First-principles data

Fe6Co4MnNi in C2/m by DFT (PBEsol) → conventional cell volume 264.6 Å³, number of formula units Z 2
GeSn4C in P3m1 by DFT (PBEsol) → conventional cell volume (Z = 1) 159.1 Å³
Sb4Se3S3 in No. 31 by PET-MAD-S 1.6+D3(BJ) (machine-learned potential) → conventional cell volume 525.4 Å³, number of formula units Z 2
YCBr in C2/m by PBE+D3(BJ) → conventional cell volume 254.5 Å³, number of atoms in the cell 12